Calculated properties

antifluorite dimagnesium germanide (space group Fm-3m) | rev-vdW-DF2 | volume of the unit cell (Z = 4): 260.0 Å³